Computed values

With DFT (r2SCAN), we obtain for MgFeRh2C (P4/mmm) a volume dependence of the magnetic moment, ∂ln m/∂ln V of 0.79 and a hydrostatic bulk modulus of 188 GPa.
With HSE06 with spin–orbit coupling, we obtain for free holes in AgO (P2_1/c, monoclinic) a peak τ-scaled power factor σS²/τ at 300 K of 26 ×10¹⁰ W/(m K² s), a peak τ-scaled power factor σS²/τ at 600 K of 60 ×10¹⁰ W/(m K² s) and a peak τ-scaled power factor σS²/τ at 900 K of 85 ×10¹⁰ W/(m K² s).
Calculations on CuTiSi2 (P4/nmm, tetragonal) with DFT (r2SCAN) yield a principal EFG component Vzz at the Ti site of -0.69 ×10²¹ V/m², a (Vxx − Vyy)/Vzz at the Ti site of 0.00, an absolute value of the nuclear quadrupole coupling constant of titanium of 4.10 MHz, a highest NQR transition frequency for Ti of 0.879 MHz, a principal EFG component Vzz at the Cu site of 0.70 ×10²¹ V/m² and a (Vxx − Vyy)/Vzz at the Cu site of 0.00.
With r2SCAN with spin–orbit coupling, we obtain for SnCdAg2Te4 (I-42m, tetragonal) (remark: The undoped crystal's own electrons and holes change the coefficient by 10 μV/K or more up to 10¹⁹ per cm³ at 300 K, up to 10¹⁹ at 600 K and up to 10²⁰ at 900 K, and the second set's often at heavier doping and lower temperature too. Those values, of which some even have their sign reversed, hang on the gap, and on giving electrons and holes the same relaxation time. r2SCAN usually makes a gap too narrow. HSE06 gives these bands a gap of 0.38 eV) an undoped Seebeck coefficient at 300 K of -77 μV/K, an undoped Seebeck coefficient at 600 K of -88 μV/K and an undoped Seebeck coefficient at 900 K of -67 μV/K.
With B3LYP, we obtain for V7TaY8O32 (I-4, tetragonal) a D_calc of 5.00 g/cm^3 and a ΔE vs. competing phases of 56 meV/atom.
With DFT (r2SCAN), we obtain for CuCaSb (P6_3/mmc, hexagonal) a 11 component of the elastic stiffness tensor in Voigt notation of 149 GPa, a 12 component of the elastic stiffness tensor in Voigt notation of 46.8 GPa, a 13 component of the elastic stiffness tensor in Voigt notation of 25.6 GPa, a 33 component of the elastic stiffness tensor in Voigt notation of 70.9 GPa and a 44 component of the elastic stiffness tensor in Voigt notation of 31.3 GPa.
With r2SCAN+rVV10 with HSE06 band edges, we obtain for P at the S position (P_S) in HfS3 (P2_1/m, monoclinic) (site 2e at 0.03 0.25 0.83) an emission linewidth at 300 K for hole capture by the -1 charge state of 0.30 eV.
With DFT (LDA), we obtain for HfSi3C4 (P-43m, cubic) (Imm2 order with 50% unlike pairs) a bulk modulus B of 205 GPa.
Calculations on Ra2MnThO6 (Fm-3m) with r2SCAN+U yield a density of states effective mass for electrons of 14 mₑ, a conduction-band effective DOS at 300 K of 1.3e+21 per cm³, an energy separation to the next conduction band of the same spin of 0.00 eV, an effective hole mass of 1.9 mₑ, a density-of-states mass md* for holes of 9.7 mₑ and an effective density of states in the valence band at 300 K of 7.5e+20 per cm³.
With DFT (r2SCAN), we obtain for Sc5MgCu4 (P4/mmm) an elastic shear modulus of 41.9 GPa, an elastic modulus (E) of 107 GPa, a Poisson ratio of 0.27, a D_calc of 4.57 g/cm^3, a hydrostatic bulk modulus of 77.8 GPa and a universal anisotropy index (5G_V/GR + KV/KR − 6) of 0.46.
Calculations on Ru2SmGe2 (I4/mmm, tetragonal) with DFT (r2SCAN) yield an absolute value of the nuclear quadrupole coupling constant of germanium of 36.0 MHz and a highest NQR transition frequency for Ge of 6.00 MHz.
With r2SCAN+D3(BJ)-ATM, we obtain for Ag5CdSr (I-4m2, tetragonal) a calculated band gap of 0.00 eV.